Calculated properties

When orthorhombic SnW4V4 in Imm2 is calculated with r²SCAN, the unit cell volume is 275.8 Å³, the number of formula units Z is 2 and the volume per atom is 15.32 Å³.
We ran PBE on cubic Ru3Mo in Fm-3m and found that its cell volume V is 235.2 Å³, its number of atoms in the cell is 16 and its volume per atom is 14.70 Å³.
When trigonal CuIrLaCa in P3m1 is calculated with vdW-DF-C09, the unit cell volume is 93.75 Å³ and the number of formula units Z is 1.
When W3MoTe8 in Pm is calculated with PBE+D3(BJ), the volume of the conventional unit cell is 295.2 Å³, the number of formula units Z is 1 and the volume per atom is 24.60 Å³.
We ran r2SCAN+rVV10 on cubic Pb2Ba6AsH in Fm-3m and found that its cell volume V is 1585 Å³ and its number of atoms in the cell is 40.
We ran PBEsol on SrMn2Bi2 in P-3m1 (remark: not the ground state) and found that its unit cell volume is 142.2 Å³ and its number of atoms in the cell is 5.
We ran r²SCAN on CaMg4ZnN4 in P-31m and found that its cell volume V (30 atoms) is 392.1 Å³ and its volume per atom is 13.07 Å³.
When monoclinic TlNaRb2I4 in P2/m is calculated with SevenNet-0+D3(BJ) (machine-learned potential), the cell volume V (Z = 1) is 344.2 Å³.
We ran r²SCAN on A15 GaNb3 and found that its cell volume is 137.4 Å³, its number of formula units Z is 2 and its volume per atom is 17.17 Å³.
We ran rev-vdW-DF2 on rhombohedral Zn3CO in R32 and found that its volume of the unit cell (hexagonal axes, Z = 6) is 421.6 Å³.
We ran PBEsol on cubic IrFeTaTi in F-43m and found that its cell volume V (16 atoms) is 232.1 Å³.
We ran r2SCAN+D3(BJ) on rhombohedral Sb2B3P4As in R3m and found that its unit cell volume (hexagonal axes) is 530.1 Å³ and its number of atoms in the cell is 30.
When trigonal SnZnN2 in P31m is calculated with r2SCAN+rVV10, the unit cell volume is 643.2 Å³ and the number of formula units Z is 12.
When orthorhombic RbClO4 is calculated with r2SCAN+rVV10, the volume of the conventional unit cell is 382.3 Å³, the number of atoms in the cell is 24 and the volume per atom is 15.93 Å³.
We ran r²SCAN on orthorhombic GaRbO2 in Pbca and found that its unit-cell volume (Z = 16) is 1037 Å³.
We ran r²SCAN on cubic PbRhZrLi in F-43m and found that its volume of the conventional unit cell (16 atoms) is 277.7 Å³.
When Sr5CaSe6 in P-62m is calculated with PBEsol, the volume of the unit cell (Z = 1) is 350.8 Å³.
When trigonal ZrHfGeO6 in P3m1 is calculated with r²SCAN, the unit cell volume (Z = 1) is 92.15 Å³ and the volume per atom is 10.24 Å³.
When orthorhombic BiSbCl6 in Fddd is calculated with r2SCAN+rVV10, the unit-cell volume (Z = 8) is 1848 Å³.
When orthorhombic RhNiCr in Pmma is calculated with r²SCAN, the volume of the unit cell is 150.2 Å³ and the number of formula units Z is 4.
When trigonal Mo2K6O9 in P-3m1 is calculated with r²SCAN, the volume of the unit cell is 350.0 Å³, the number of formula units Z is 1 and the volume per atom is 20.59 Å³.
When trigonal BeBaSbH in P3m1 is calculated with r²SCAN, the unit cell volume (Z = 1) is 85.75 Å³.
When hexagonal LaHSe in P6_3/mmc is calculated with r²SCAN, the volume of the conventional unit cell (Z = 2) is 118.9 Å³ and the volume per atom is 19.81 Å³.
We ran r²SCAN on Co4Rh4IrBe3 in P4/mmm and found that its unit cell volume (Z = 1) is 136.9 Å³.
We ran r²SCAN on orthorhombic InAgTeSe in I2_12_12_1 and found that its unit cell volume is 495.8 Å³, its number of formula units Z is 4 and its volume per atom is 30.99 Å³.
We ran AM05+U on trigonal CuAgCl6 in P312 and found that its volume of the conventional unit cell is 166.7 Å³ and its number of formula units Z is 1.
We ran PBEsol on MnNbRh2 in P4/mmm and found that its unit cell volume is 172.1 Å³ and its number of atoms in the cell is 12.
We ran GFN1-xTB (tight binding) on tetragonal Al4NP2As in P-4m2 and found that its conventional cell volume (8 atoms) is 152.0 Å³.
We ran r2SCAN+SOC on rhombohedral ZnHg3CdTe5 in R3m and found that its unit cell volume (hexagonal axes) is 1015 Å³ and its number of formula units Z is 3.
When InAl3N4 in Pm is calculated with PET-MAD-S 1.6 (machine-learned potential), the cell volume (8 atoms) is 92.79 Å³ and the volume per atom is 11.60 Å³.
We ran r²SCAN on orthorhombic Ga4InN3Sb2 in Imm2 and found that its volume of the unit cell (Z = 2) is 376.9 Å³.
We ran r²SCAN on cubic CdHf3 in Pm-3n and found that its unit cell volume (Z = 2) is 170.2 Å³ and its volume per atom is 21.27 Å³.